DFT results

Crystal, Symmetry, Functional, Reflectance (450 nm) [%], Reflectance (550 nm) [%], Reflectance (633 nm) [%], Reflectance (650 nm) [%]
Pd₅Cu₂Te, I4/mmm, r²SCAN, 54, 58, 62, 64
ZrPd₂Pt₈, C2/m, r²SCAN, 61, 69, 72, 72
Ca4PtSn3, Pmm2, r²SCAN, 39, 47, 45, 44
PdPtP, Pnma, r²SCAN, 52, 53, 59, 60